Simulation summary

With r2SCAN+SOC, we obtain for W2IrCuAl2 (F222) a volume of 15 Å³/atom. With r2SCAN meta-GGA, we obtain for AsF6K2Li (Pmmn, orthorhombic) a density of 3.16 g/cm³ and a cohesive energy of 3.87 eV/atom.